Computed values

Au₄Mg₂YCa (P4/mmm)
functional: r2SCAN
field gradient Vzz (Ca): 0.20 ×10²¹ V/m²
field gradient's asymmetry (Ca): 0.00
quadrupole coupling size (Ca): 0.198 MHz
highest NQR line (Ca): 0.042 MHz
field gradient Vzz (Y): -0.80 ×10²¹ V/m²
field gradient's asymmetry (Y): 0.00